DFT results

AuGa2AlSb4 (C2/m)
functional: r2SCAN
average of the 8 shortest interatomic distances from the Au site: 2.945 Å